Simulation summary

According to r2SCAN+DMFT at 600 K, paramagnetic, tetragonal Ba4Mo3O10 (I4/mmm) has an equal-time local moment from DMFT of 1.82 μB, a DMFT local moment m_loc on long timescales of 0.65 μB and a band gap of the paramagnetic state from DMFT of 0.0 eV.